GeS (space group Imm2) by rev-vdW-DF2 => unit-cell volume (Z = 4) 181.4 Å³
WSI4 (space group I4) by r²SCAN+D4 => cell volume V 453.8 Å³, number of atoms in the cell 12
CaP3NOF18 (space group P1) by r²SCAN+rVV10 => unit cell volume (24 atoms) 332.2 Å³
Nb2Ru6B (space group Fm-3m) by DFT-r2SCAN => unit cell volume (36 atoms) 493.4 Å³
Tl3Te4 (space group I-43d) by r²SCAN+rVV10 => cell volume V 886.2 Å³, number of atoms in the cell 28
AgIr2Cu (space group P4/mmm) by DFT (LDA) => cell volume (Z = 1) 55.23 Å³, volume per atom 13.81 Å³
HfTi2N3 (space group P2/m) by MACE-MPA-0 (machine-learned potential) => unit-cell volume 124.4 Å³, number of formula units Z 2
TaVN2 (space group P-6) by rev-vdW-DF2 => cell volume (Z = 3) 124.1 Å³